Computed values

| Crystal | Space group | Case | Functional | Remark | Result |
|---|---|---|---|---|---|
| TiWAl6 | C2/m | - | MACE-MPA-0 (machine-learned potential) | - | isotropic shear modulus μ (Hill approximation) 95.06 GPa; aggregate Young's modulus Y (VRH) 234.8 GPa; Hill-averaged Poisson ratio 0.235; v_L (polycrystal) 7.074 km/s; aggregate shear-wave velocity V_S 4.163 km/s; elastic Debye temperature θ_D 558.3 K |
| CaAg2Cl4 | C2/m | lattice parameters set to Ag2CaBr4 values | PET-OMAD-S (machine-learned potential) | - | isotropic shear modulus μ (Hill approximation) 5.98 GPa; aggregate Young's modulus Y (VRH) 15.22 GPa; Hill-averaged Poisson ratio 0.272; v_L (polycrystal) 2.417 km/s; aggregate shear-wave velocity V_S 1.352 km/s; elastic Debye temperature θ_D 146.1 K |
| AuBS2 | P21 | - | PET-OMAD-S (machine-learned potential) | - | isotropic shear modulus μ (Hill approximation) 35.79 GPa; aggregate Young's modulus Y (VRH) 90.34 GPa; Hill-averaged Poisson ratio 0.262; v_L (polycrystal) 4.143 km/s; aggregate shear-wave velocity V_S 2.352 km/s; elastic Debye temperature θ_D 300.2 K |
| Zn2HgMgSe4 | P-4m2 | - | PET-OMAD-S+D3(BJ) (machine-learned potential) | - | isotropic shear modulus μ (Hill approximation) 18.74 GPa; aggregate Young's modulus Y (VRH) 50.86 GPa; C11 90.85 GPa; C12 33.90 GPa; C13 52.30 GPa; C33 76.60 GPa |
| Pb4SSeTe2 | R-3m | - | PET-MAD-S 1.6 (machine-learned potential) | - | isotropic shear modulus μ (Hill approximation) 22.91 GPa; aggregate Young's modulus Y (VRH) 58.72 GPa; C11 74.05 GPa; C12 25.20 GPa; C13 35.26 GPa; C33 63.36 GPa |
| InSnRbF6 | P1 | - | PET-MAD-S 1.6 (machine-learned potential) | doubtful | isotropic shear modulus μ (Hill approximation) 11.81 GPa; aggregate Young's modulus Y (VRH) 29.65 GPa; Hill-averaged Poisson ratio 0.255; v_L (polycrystal) 2.779 km/s; aggregate shear-wave velocity V_S 1.593 km/s; elastic Debye temperature θ_D 204.2 K |
| ZnLiSbO4 | I-4 | - | PBEsol | - | isotropic shear modulus μ (Hill approximation) 13.87 GPa; aggregate Young's modulus Y (VRH) 37.73 GPa; C11 43.62 GPa; C12 39.74 GPa; C13 53.73 GPa |
| Zn4Au4InMgBa2 | C2/m | - | MACE-MPA-0 (machine-learned potential) | - | isotropic shear modulus μ (Hill approximation) 19.77 GPa; aggregate Young's modulus Y (VRH) 52.13 GPa; maximum zone-centre phonon frequency ω_max of the modelled cell 187.9 cm⁻¹; E_mix (ref. BaMgAu2Zn2 and BaInAu2Zn2, both P-3m1) -0.416 meV per atom; Hill-averaged Poisson ratio 0.319; v_L (polycrystal) 2.925 km/s |
| ScSeTe | P-1 | - | LDA | - | isotropic shear modulus μ (Hill approximation) 25.95 GPa; aggregate Young's modulus Y (VRH) 66.93 GPa; Hill-averaged Poisson ratio 0.290; v_L (polycrystal) 3.951 km/s; aggregate shear-wave velocity V_S 2.150 km/s; elastic Debye temperature θ_D 244.9 K |
| AlGa2PSe3 | Cm | - | PET-MAD-S 1.6 (machine-learned potential) | - | isotropic shear modulus μ (Hill approximation) 30.17 GPa; aggregate Young's modulus Y (VRH) 74.36 GPa; Hill-averaged Poisson ratio 0.232; v_L (polycrystal) 4.452 km/s; aggregate shear-wave velocity V_S 2.629 km/s; elastic Debye temperature θ_D 302.3 K |
| SrTa2O6 (strontium metatantalate) | C2/m | - | r²SCAN | - | isotropic shear modulus μ (Hill approximation) 52.01 GPa; aggregate Young's modulus Y (VRH) 133.4 GPa; Hill-averaged Poisson ratio 0.282; v_L (polycrystal) 5.018 km/s; aggregate shear-wave velocity V_S 2.764 km/s; elastic Debye temperature θ_D 373.7 K |
| ZnMg3SeSTe2 | Pm | SL with (m, n) = (2, 2) | PET-MAD-S 1.6 (machine-learned potential) | - | isotropic shear modulus μ (Hill approximation) 18.60 GPa; aggregate Young's modulus Y (VRH) 49.07 GPa; Hill-averaged Poisson ratio 0.319; v_L (polycrystal) 4.304 km/s; aggregate shear-wave velocity V_S 2.219 km/s; elastic Debye temperature θ_D 244.4 K |
| Ga4InAsPSb3 | P1 | - | MACE-MPA-0 (machine-learned potential) | - | isotropic shear modulus μ (Hill approximation) 25.71 GPa; aggregate Young's modulus Y (VRH) 65.98 GPa; Hill-averaged Poisson ratio 0.283; empirically estimated Vickers hardness 3.882 GPa; v_L (polycrystal) 4.043 km/s; aggregate shear-wave velocity V_S 2.223 km/s |
| Ta2NbMn3Co3Ga3 | Imm2 | - | r²SCAN | - | isotropic shear modulus μ (Hill approximation) 128.4 GPa; aggregate Young's modulus Y (VRH) 324.7 GPa; maximum zone-centre phonon frequency ω_max of the modelled cell 297.7 cm⁻¹; E_mix (ref. TaMnCoGa and NbMnCoGa, both F-43m) -0.131 meV per atom; Hill-averaged Poisson ratio 0.264; v_L (polycrystal) 6.076 km/s |
| InBiAg2S4 | Pmn21 | - | PET-MAD-S 1.6 (machine-learned potential) | - | isotropic shear modulus μ (Hill approximation) 8.56 GPa; aggregate Young's modulus Y (VRH) 23.90 GPa; Hill-averaged Poisson ratio 0.397 |
| ZnCN2 (zinc cyanamide) | R-3m | - | PBEsol | - | isotropic shear modulus μ (Hill approximation) 32.86 GPa; aggregate Young's modulus Y (VRH) 90.55 GPa; C11 157.3 GPa; C12 70.97 GPa; C13 86.56 GPa; C33 412.6 GPa |
| CsRbK2Cd4As4 | C2/m | - | PET-OMAD-S (machine-learned potential) | - | isotropic shear modulus μ (Hill approximation) 17.48 GPa; aggregate Young's modulus Y (VRH) 43.33 GPa; maximum zone-centre phonon frequency ω_max of the modelled cell 199.6 cm⁻¹; E_mix (ref. RbKCd2As2 and CsKCd2As2, both P-3m1) 1.805 meV per atom; Hill-averaged Poisson ratio 0.239; v_L (polycrystal) 3.314 km/s |
| Zn2MgBeTe4 | P-42m | - | MACE-MPA-0 (machine-learned potential) | - | isotropic shear modulus μ (Hill approximation) 19.73 GPa; aggregate Young's modulus Y (VRH) 52.11 GPa; maximum zone-centre phonon frequency ω_max of the modelled cell 428.9 cm⁻¹; E_mix (ref. BeZn3Te4 and BeMg3Te4, both P-43m) 13.74 meV per atom; Hill-averaged Poisson ratio 0.320; v_L (polycrystal) 3.940 km/s |
| NbTi2Zr3N6 | C2/m | - | SevenNet-0 (machine-learned potential) | - | isotropic shear modulus μ (Hill approximation) 101.5 GPa; aggregate Young's modulus Y (VRH) 271.1 GPa; maximum zone-centre phonon frequency ω_max of the modelled cell 502.8 cm⁻¹; E_mix (ref. ZrNbN2 and ZrTiN2, both P4/mmm) -14.44 meV per atom; Hill-averaged Poisson ratio 0.336; v_L (polycrystal) 7.843 km/s |
| Ni2MoSi3 | Pmc21 | - | PET-OMat-S (machine-learned potential) | - | isotropic shear modulus μ (Hill approximation) 94.79 GPa; aggregate Young's modulus Y (VRH) 241.5 GPa; Hill-averaged Poisson ratio 0.274; v_L (polycrystal) 6.934 km/s; aggregate shear-wave velocity V_S 3.869 km/s; elastic Debye temperature θ_D 545.3 K |
| GaMo2Ta | P4/mmm | - | PET-OMAD-S (machine-learned potential) | - | isotropic shear modulus μ (Hill approximation) 71.93 GPa; aggregate Young's modulus Y (VRH) 193.2 GPa; C11 274.9 GPa; C12 175.9 GPa; C13 155.2 GPa; C33 321.9 GPa |
| HgPbS2 | P3m1 | - | PET-OMat-S (machine-learned potential) | - | isotropic shear modulus μ (Hill approximation) 13.80 GPa; aggregate Young's modulus Y (VRH) 37.38 GPa; C11 67.48 GPa; C12 30.99 GPa; C13 30.86 GPa; C33 64.39 GPa |
| Pt3Cu7 | C2/m | - | PET-OMat-S (machine-learned potential) | - | isotropic shear modulus μ (Hill approximation) 57.54 GPa; aggregate Young's modulus Y (VRH) 155.6 GPa; Hill-averaged Poisson ratio 0.352; v_L (polycrystal) 4.381 km/s; aggregate shear-wave velocity V_S 2.095 km/s; elastic Debye temperature θ_D 298.0 K |
| CdMgSTe | R3m | - | PET-OMAD-S (machine-learned potential) | - | isotropic shear modulus μ (Hill approximation) 14.04 GPa; aggregate Young's modulus Y (VRH) 38.13 GPa; C11 70.23 GPa; C12 35.75 GPa; C13 29.42 GPa; C33 73.20 GPa |